DFT results

| Crystal | Symmetry | System | Functional | Remark | Result |
|---|---|---|---|---|---|
| a-Hf19Si8.5Al3.9Mg3.9O64.7 | - | - | r2SCAN+rVV10 | a learned potential made the glass | average Z*(Al) 2.98 e; average Z*(Hf) 4.76 e; average Z*(Mg) 2.19 e; average Z*(O) -2.15 e; average Z*(Si) 3.43 e |
| CsZn2PuBr8 | R-3, #148 | - | r2SCAN+U | - | energy above the convex hull 36 meV per atom; density 4.63 g/cm³ |
| YZr2B6 | P6/mmm, #191 | - | DFT-r2SCAN | - | mean net atomic charge of Y from Bader analysis 1.59 e; mean net atomic charge of Zr from Bader analysis 1.65 e; mean net atomic charge of B from Bader analysis -0.81 e |
| SrSn(010) (Cmcm)/AlO2H(100) (Pnma) interface | - | - | r2SCAN+rVV10 | this method failed a lab check: work of separation | W_sep 0.66 J m⁻² |
| RhPt2Cu | I4/mmm, #139 | - | DFT-r2SCAN | - | lightness (L*) 89; CIELAB a* 0.00; yellowness (b*) 3; CIELAB chroma 3 |
| In2Si0.2Ge1.8O7 | C2/m | random alloy | DFT-HSE06 | - | calculated bandgap energy 3.93 eV |
| AgHg2I | R3m, #160 | - | r2SCAN + spin-orbit coupling | - | valence-band spin-splitting energy 0.00 meV; spin-splitting energy ΔE (CB) 190 meV |
| Y5Mg | Cm | - | DFT-r2SCAN | - | Mg-site V_zz 0.78 ×10²¹ V/m²; EFG asymmetry parameter η at the Mg site 0.55; magnitude of the Mg quadrupole coupling constant 3.77 MHz; highest NQR transition frequency for Mg 1.07 MHz |
| LaBi5O9 | Cm, #8 | - | r2SCAN+rVV10 | - | modulus of volume elasticity 56 GPa |
| CrMoB | P4/mbm | 1 + 1 superlattice | DFT-PBEsol | - | Θ_D (elastic) 691.9 K |
| Sr3Au2Mg2P4 | P-3m1, #164 | - | DFT-PBEsol | - | volume 22.6 Å³/atom |
| Ba2AlNbO6 | Fm-3m | - | DFT-r2SCAN | - | energy above the convex hull 10 meV per atom; cohesion energy 6.34 eV/atom; density 6.42 g/cm³ |
| TlTbP2Se6 | P21, #4 | - | r2SCAN and r2SCAN+rVV10 | - | ε_s 12.4 |
| YHSe | P-6m2, #187 | - | DFT-r2SCAN | signs depend on the cell's orientation | lattice-mediated part of the Pockels coefficient r22 0.65 pm/V |
| Sc4Sb2PSe | P4/mmm, #123 | - | MS-PBEl | - | mean density of states in a window of roughly ±0.2 eV centred on E_F 0.265 states/eV per atom |
| a-Si4N2O5 | - | Sb at the Si position, site-averaged | DFT-HSE06 | this method missed its lab check in oxides; a learned potential made the glass; HSE06 spreads holes too much in silica; only 3 of 6 sites gave a value | vertical charge transition level above the VBM, charge -1 to 0 0.96 eV; vertical (Franck–Condon) -1 → 0 transition level below the CBM 4.37 eV |